Q: What does r2SCAN give for the Sr 3d core level of SrNiO3 (P63mc) (reference: strontium, in space group 225)?
A: The VBM-referenced binding energy (BE) is 131.62 eV, the core-level shift is -2.58 eV, the initial-state CLS is -4.18 eV and the final-state relaxation component of ΔBE is 1.60 eV.

Task: estimate the HSE06 result for the XPS O 1s signal of orthorhombic Te$_{2}$SO$_{7}$ (Pmn2$_{1}$).
Answer: VBM-referenced binding energy (BE) 528.14 eV

Q: What does r2SCAN give for the Sb 3d core level of Ge3Sb2O9 (P63/m) (reference: antimony, in space group 166)?
A: The VBM-referenced binding energy (BE) is 528.81 eV, the core-level shift is 0.61 eV, the initial-state CLS is -1.47 eV and the final-state relaxation component of ΔBE is 2.08 eV.

Q: What does r2SCAN give for the XPS In 3d signal of wurtzite indium mononitride (reference: indium, in space group 139)?
A: The VBM-referenced binding energy (BE) is 442.74 eV, the core-level shift is -1.16 eV, the initial-state CLS is -1.98 eV and the final-state relaxation component of ΔBE is 0.82 eV.

Q: What does HSE06 give for the Ta 4f7/2 core level of TaSbO4 (Pnna)?
A: The VBM-referenced binding energy (BE) is 23.26 eV.

Task: estimate the HSE06 result for the XPS Ge 3d5/2 signal of alpha-germanium(II) selenide.
Answer: VBM-referenced binding energy (BE) 29.25 eV

Q: What does HSE06 give for the XPS Pd 3d5/2 signal of orthorhombic palladium(IV) fluoride (PdF$_{4}$) (Fdd2)?
A: The VBM-referenced binding energy (BE) is 336.49 eV.

Task: estimate the r2SCAN result for the XPS O 1s signal of rhombohedral KPO$_{2}$NH (R-3) (reference: IrO2, in space group 136).
Answer: VBM-referenced binding energy (BE) 528.95 eV, core-level shift -1.05 eV, initial-state CLS -3.97 eV and final-state relaxation component of ΔBE 2.92 eV

Task: estimate the HSE06 result for the XPS S 2p3/2 signal of cubic digold sulfide (Au$_{2}$S) (Pn-3m).
Answer: VBM-referenced binding energy (BE) 161.46 eV